- Fe9Co2Pd (P4/mmm, no. 123): SevenNet-0 (machine-learned potential) bulk elastic modulus 240 GPa
- LaY2As3 (P-3m1): r2SCAN+rVV10 bulk elastic modulus 79 GPa
- ScZr2Ru (Immm, no. 71): DFT-r2SCAN bulk elastic modulus 108 GPa
- hR24-WB3: DFT-r2SCAN bulk elastic modulus 300 GPa